At the r2SCAN+U level, ZnMnC₂O₆ in R-3 (at 300 K) shows a lattice thermal conductivity within one 100 nm grain (a) of 4.5 W/(m K), a lattice thermal conductivity within one 100 nm grain (b) of 4.5 W/(m K) and a lattice thermal conductivity within one 100 nm grain (c) of 3.7 W/(m K).